Calculated properties

tetragonal NaNdW2O8 (sodium neodymium double tungstate) in I-4
functional: at 0 K, r2SCAN
largest clamped Pockels coefficient r: 2.19 pm/V
largest clamped n³r over the permittivity along the field: 1.50 pm/V
clamped n³r in the best direction: 15.4 pm/V

zinc-blende CdTe in F-43m
functional: at 0 K, r2SCAN+rVV10
largest clamped Pockels coefficient r: 6.51 pm/V
largest clamped n³r: 133.4 pm/V
clamped n³r over the permittivity along the field in the best direction: 12.75 pm/V

triclinic ordered In0.75GaAl0.25Se3S2 in P1
functional: at 0 K, r2SCAN+rVV10
largest clamped Pockels coefficient r: 26.24 pm/V
largest clamped n³r: 726.7 pm/V
clamped n³r over the permittivity along the field in the best direction: 37.19 pm/V